With PET-OMat-S (machine-learned potential), we obtain for AlCr<sub>2</sub>B<sub>2</sub> (Cmmm, no. 65) a volume of the unit cell (Z = 2) of 94.25 Å³. With DFT-PBEsol, we obtain for Ga<sub>2</sub>Li<sub>2</sub>SeTe<sub>3</sub> (C2, no. 5) a volume of the unit cell (16 atoms) of 441.6 Å³.